DFT results

According to DFT-r2SCAN, In2LaPd4Y (P-6m2) has a colour CIELAB (L*) of 69, a colour CIELAB (a*) of 19, a colour CIELAB (b*) of 1 and a colour CIELAB (C*) of 19.
At the DFT-r2SCAN level, GaPd8Pt2 (C2/m) shows a colour CIELAB (L*) of 87, a colour CIELAB (a*) of 1, a colour CIELAB (b*) of 4 and a colour CIELAB (C*) of 4.
According to DFT-r2SCAN, Pd6TaY (P4/mmm) has a colour CIELAB (L*) of 83, a colour CIELAB (a*) of -3, a colour CIELAB (b*) of 3 and a colour CIELAB (C*) of 4.
At the DFT-r2SCAN level, Pd3Sc2Sn2 (R3m) shows a colour CIELAB (L*) of 73, a colour CIELAB (a*) of 6, a colour CIELAB (b*) of 8 and a colour CIELAB (C*) of 10.
At the DFT-r2SCAN level, AlCuNiTa (F-43m) shows a colour CIELAB (L*) of 74, a colour CIELAB (a*) of -4, a colour CIELAB (b*) of 2 and a colour CIELAB (C*) of 4.
At the DFT-r2SCAN level, TaRu2Zn (Fm-3m) shows a colour CIELAB (L*) of 77, a colour CIELAB (a*) of -1, a colour CIELAB (b*) of 3 and a colour CIELAB (C*) of 3.
At the DFT-r2SCAN level, Al2AuY (Cmcm) shows a colour CIELAB (L*) of 80, a colour CIELAB (a*) of -2, a colour CIELAB (b*) of 1 and a colour CIELAB (C*) of 2.
At the DFT-r2SCAN level, YRu2Ga2C (P4/mmm) shows a colour CIELAB (L*) of 74, a colour CIELAB (a*) of 3, a colour CIELAB (b*) of 6 and a colour CIELAB (C*) of 7.
At the r2SCAN+rVV10 level, BaCuSb2 (P4/nmm) shows a colour CIELAB (L*) of 64, a colour CIELAB (a*) of 21, a colour CIELAB (b*) of 2 and a colour CIELAB (C*) of 21.
According to DFT-r2SCAN, Hf4GeAs3 (P-3m1) has a colour CIELAB (L*) of 72, a colour CIELAB (a*) of 4, a colour CIELAB (b*) of 6 and a colour CIELAB (C*) of 7.
At the DFT-r2SCAN level, BaCa2RhSr (P4/mmm) shows a colour CIELAB (L*) of 77, a colour CIELAB (a*) of -4, a colour CIELAB (b*) of 7 and a colour CIELAB (C*) of 8.
At the DFT-r2SCAN level, Al6Au2Ba2Si3 (I4mm) shows a colour CIELAB (L*) of 78, a colour CIELAB (a*) of 0.00, a colour CIELAB (b*) of -2 and a colour CIELAB (C*) of 2.